DFT results

La2Ni2O5 [P4/mmm] by r2SCAN => net moment 0.00 μB/formula unit
YCu5O4 [#13] by r2SCAN+rVV10 => magnetic moment per formula unit 0.00 μB
Hf2FeSi2 [C2/m] by r2SCAN+rVV10 => M_tot 0.00 μB per formula unit
VMoTe4 [#187] by rev-vdW-DF2 => total magnetic moment 0.86 μB/formula unit